Compound & Symmetry & Method & Remark & Result \\
\hline
SiAsSe & C2 & r²SCAN+rVV10 & - & cell volume (24 atoms) 602.9 Å³ \\
VCrMo2N4 & P-3m1 & DFT (PBE) & doubtful & cell volume 74.18 Å³; number of formula units Z 1 \\